First-principles data

Ta3Sn (space group #223); isotropic Eliashberg theory in PBEsol, with spin-orbit coupling; superconducting temperature by isotropic Eliashberg theory, with spin-orbit coupling: 20.6 K